Calculated properties

CoNbTe2 (Cmce) / r²SCAN / total magnetic moment 0.00 μB per formula unit
CrPd6Te (P4/mmm) / r²SCAN / total magnetic moment 0.00 μB per formula unit